First-principles data

Crystal, Space group, Method, Result
BaWAs3, C2/m, PET-OMat-S (machine-learned potential), volume of the conventional unit cell 590.1 Å³; number of atoms in the cell 20
monoclinic Fe3CoNi8, "P2/m, no. 10", PET-OMat-S (machine-learned potential), volume of the conventional unit cell 132.0 Å³; number of formula units Z 1; volume per atom 11.00 Å³